Simulation summary

Crystal, Symmetry, Case, Method, Result
Ni₆Sc₂C, P4/mmm, -, r2SCAN, DOS at E_F 0.64 per eV per atom
wurtz-stannite AgCd₂GaS₄(100) grown on cubic RuGe(100), -, -, r2SCAN+rVV10, work of separation 1.46 J/m^2; closest atomic contact across the interface 2.30 Å; interface dipole potential 0.475 eV
ordered W₀.₅Mo₂.₅Al, P4̄m2, -, HSE06, atomic volume 14.9 Å3/atom
AlZnLi₄As₃, Cm, -, a fit to the RPA's screening (on r2SCAN's bands), screening parameter μ 1.16 Å⁻¹
C₁₂H₁₇ClN₂OS, P1̄, -, r2SCAN+rVV10, elastic tensor component C45 0.8 GPa; elastic tensor component C46 -0.5 GPa; elastic tensor component C56 -2.0 GPa
(112̄0)-oriented Rh₄Sc₃Li surface, R3̄m, -, r2SCAN, work function 3.89 eV
ZrSi2-type LuGe₂, -, -, r2SCAN, bulk elastic modulus 81 GPa
C2H2N2S, Pnma, at 8 GPa, r2SCAN+D3(BJ), atomic volume 10.0 Å3/atom
Ba3Au2Zn2As4, P-3m1, -, r2SCAN+rVV10, total DOS at the Fermi energy calculated with SOC 0.04 per eV per atom
GaSrAs, Pnma, -, r2SCAN+rVV10, Δa/a (%) per 1% ΔV/V 0.40; percent change in lattice parameter b per 1% change in volume 0.29; percent c-axis strain at 1% volumetric strain 0.31
orthorhombic Sr₂In₂O₅(100)/rock-salt NiO(100) stack, -, -, r2SCAN+rVV10 with HSE06 band edges, barrier height for holes going from Sr₂In₂O₅ to NiO 1.65 eV; barrier height for electrons going from NiO to Sr₂In₂O₅ -0.68 eV
CrPO₄F, C2/c, T/K = 600, r2SCAN+U, lattice contribution to the thermal conductivity 3.7 W/mK; κ_L (isotopically pure) 3.7 W/mK; lattice thermal conductivity κ_L for 100 nm grains 3.2 W/mK; phonon thermal diffusivity 1.2 mm²/s; volumetric heat capacity at constant volume 3.12 MJ/(m³ K); C_v-weighted anharmonic phonon linewidth as % of frequency 3.6